Task: estimate the PBE result for Cs4NiAg2O2 in I4/mmm.
Answer: formation energy per atom -0.58 eV/atom

Task: estimate the r2SCAN+rVV10 result for Y2HS2 in P63/mmc.
Answer: formation energy per atom -1.94 eV/atom